Computed values

compound, symmetry, system, functional, electron drift mobility along the second-best axis at T = 900 K from AMSET [cm²/Vs], Fröhlich scattering fraction for electrons in the impurity-free crystal at 900 K [%], Fröhlich scattering rate for electrons in the pristine material at 900 K [per ps], "μe (n = 10¹⁹ cm⁻³, 900 K, AMSET) [cm²/Vs]", "σ (AMSET, ne = 10¹⁹ cm⁻³, T = 900 K) [S/cm]", "AMSET-calculated best-axis power factor (PF) at 900 K, maximized over electron concentration [μW/(cm K²)]"
ScSb3Te6, R-3m, "temperature: 900, carriers: electrons, doping: 19", r²SCAN, 15, 97, 185.1, 10, 16, 24.0